R-3m YOF (0001)/P63/mmc Co (0001) junction by r2SCAN+rVV10 (remark: this method missed its lab check) → bulk static εr of the film material along the surface normal 11.3, electronic contribution to the film material's bulk dielectric constant along the normal 3.11